DFT results

Compound	Space group	Case	Functional	Remark	Lowest stable charge state q_min [e]
α-Al₂O₃	-	defect pair of an interstitial Cu atom and a substitutional N impurity at the O site (Cuᵢ–N_O)	HSE	the host may rearrange around N_O–Cu_i(-2); shallow levels aren't counted	-2
B1 MgO	-	defect pair of a substitutional N impurity at the O site and a substitutional Al impurity at the Mg site (NO–AlMg)	HSE	shallow levels aren't counted	0
monoclinic ZrO2	P21/c	N on O's site next to Ti on Zr's site	HSE	shallow levels aren't counted	-2
zinc blende AlAs	F4̄3m	defect pair of an interstitial H atom and a substitutional Be impurity at the Al site (Hᵢ–Be_Al)	HSE	Be_Al–H_i(-2) is lower with its parts further apart; shallow levels aren't counted	-2
hexagonal La2O3	P-3m1	C on O's site	HSE	shallow levels aren't counted	-2
HfZrO4	Pc	La on Hf's site next to La on Hf's site, an ordered alloy	HSE	La_Hf–La_Hf(-2) can rearrange into a lower defect; La_Hf–La_Hf can rearrange into a lower defect; shallow levels aren't counted	-2
monoclinic HfO2	P21/c	Ba on Hf's site next to S on O's site	HSE	shallow levels aren't counted	-2
zinc blende InP	-	defect pair of a vacancy on the In sublattice and a substitutional Cd impurity at the In site (VIn–CdIn)	HSE	Cd_In–v_In can rearrange into a lower defect; shallow levels aren't counted	-3
wurtzite AlN	P63mc	Ge on Al's site next to Ge on Al's site	HSE	the host may rearrange around Ge_Al–Ge_Al(-2); shallow levels aren't counted	-2